Calculated properties

formula & space group & method & remark & formation energy per atom [eV atom⁻¹] & lab value \\
\hline
Au5Os4 & I4/mmm, No. 139 & AM05 & doubtful: it includes the strain energy of another functional's geometry & 0.49 & - \\
Ag3PSe4 & Pmn2_1, No. 31 & DFT (r2SCAN) & - & -0.16 & - \\
monoclinic erbium oxide hydroxide & - & DFT (r2SCAN) & - & -2.93 & - \\
OsBaB & P4/nmm, No. 129 & vdW-DF3-opt2 & - & -0.12 & - \\
MnNi6Pt12 & R-3 & DFT (r2SCAN) & - & -0.16 & - \\
Cs3Pb4CuF12 & Immm & hybrid DFT (HSE06) & - & -2.37 & - \\
IrCuO2 & R-3m, No. 166 & hybrid DFT (HSE06) & - & -0.57 & - \\
C18H10F2N2S4 & P-1 & SevenNet-l3i5 (machine-learned potential) & doubtful: it includes the strain energy of another functional's geometry & -0.11 & - \\
ZnGeBiAs & R3m, No. 160 & r2SCAN+rVV10 & - & 0.15 & - \\
Sc8Ge3Te4Se & R-3m & DFT (r2SCAN) & - & -1.31 & - \\
Sr3As2O8 & R-3m, No. 166 & DFT-PBEsol & - & -2.36 & formation enthalpy -2.6446 eV/atom (298 K) \\
AlAu & Pnma, No. 62 & DFT (r2SCAN) & - & -0.40 & AlAu (phase not stated): formation enthalpy -77.4 kJ/mol (assumed ordered) \\